Calculated properties

| Crystal | Space group | Method | Result |
|---|---|---|---|
| Ti5Zn2Ga5 | C2/m | r²SCAN | mean Bader charge (Ti) 1.11 e; mean Bader charge (Zn) -0.53 e; mean Bader charge (Ga) -0.89 e |
| ZrPd2Pt5 | I4/mmm | r²SCAN | mean Bader charge (Zr) 1.96 e; mean Bader charge (Pd) 0.07 e; mean Bader charge (Pt) -0.42 e |
| tetragonal YAu4Zn2 | #139 | r²SCAN | mean Bader charge (Y) 1.86 e; mean Bader charge (Au) -0.73 e; mean Bader charge (Zn) 0.52 e |
| rhombohedral CsLi6BiO6 | #166 | r²SCAN | mean Bader charge (Cs) 0.76 e; mean Bader charge (Li) 0.89 e; mean Bader charge (Bi) 2.50 e; mean Bader charge (O) -1.43 e |